MACE-MPA-0 (machine-learned potential) gives KSr2InBr6 (R3) a unit-cell volume (hexagonal axes, Z = 3) of 1207 Å³.
WC predicts that hexagonal zinc tantalum nitride ZnTaN₂ (P-6m2) has a unit cell volume of 42.08 Å³ and a number of atoms in the cell of 4.
r²SCAN gives monoclinic Ge₃Sn₂SiN₈ (Pm) a unit cell volume of 186.4 Å³ and a number of atoms in the cell of 14.
rev-vdW-DF2 predicts that monoclinic GeBr₅Cl (C2) has a unit cell volume (Z = 2) of 486.9 Å³.
GGA-PBEsol gives rhombohedral silver lead phosphide AgPbP (R3m) a unit-cell volume (hexagonal axes, 9 atoms) of 258.9 Å³.
r²SCAN-L predicts that trigonal Ga₃AlN₃As (P3m1) has a unit-cell volume of 109.4 Å³ and a number of formula units Z of 1.
GGA-PBEsol predicts that orthorhombic TaCo intermetallic (Cmcm) has a unit cell volume of 111.2 Å³ and a number of atoms in the cell of 8.
r²SCAN predicts that Na3SiO3(OH)·H2O (P21/c) has a unit cell volume (Z = 4) of 497.8 Å³.
GGA-PBEsol gives tetragonal titanium niobium silicide TiNb₂Si₂ (P4/mbm) a unit cell volume of 152.7 Å³ and a number of formula units Z of 2.
PET-MAD-S 1.6 (machine-learned potential) predicts that monoclinic Bi₈Pd₃Rh intermetallic (C2/m) has a unit cell volume of 618.9 Å³, a number of atoms in the cell of 24 and a volume per atom of 25.79 Å³.
r²SCAN predicts that tetragonal lanthanum yttrium aluminum oxide LaYAl₂O₆ (P4/mmm) has a cell volume of 104.2 Å³ and a number of formula units Z of 1.
r²SCAN+rVV10 gives orthorhombic bismuth copper oxide Bi₂Cu₂O₅ (Pbcn) a cell volume (36 atoms) of 475.6 Å³ and a volume per atom of 13.21 Å³.
PBEsol+D3(BJ) gives tuite (Ca₃P₂O₈) a volume of the unit cell (hexagonal axes) of 428.8 Å³ and a number of atoms in the cell of 39.
r²SCAN0 predicts that Ta₂AlC MAX phase has a conventional cell volume of 113.0 Å³, a number of atoms in the cell of 8 and a volume per atom of 14.13 Å³.
r²SCAN+rVV10 gives hexagonal calcium indium phosphide CaIn₂P₂ (P6₃/mmc) a unit cell volume of 245.1 Å³, a number of atoms in the cell of 10 and a volume per atom of 24.51 Å³.
MACE-MPA-0 (machine-learned potential) predicts that cubic BaVO₃ has a cell volume of 64.39 Å³ and a number of formula units Z of 1.